Computed values

Li2Mn3TeO8 in C2/c / HSE06 hybrid DFT / sizes of the largest moments within atomic spheres (Mn) 4.16 μB
NiBr3 in R-3 / HSE06 hybrid DFT / sizes of the largest moments within atomic spheres (Ni) 1.40 μB
K2AgUCl8 in P2/m / HSE06 hybrid DFT / sizes of the largest moments within atomic spheres (U) 1.06 μB
SrYFe2O6 in Pmn21 / HSE06 hybrid DFT / sizes of the largest moments within atomic spheres (Fe) 3.75 μB / sizes of the largest moments within atomic spheres (O) 0.12 μB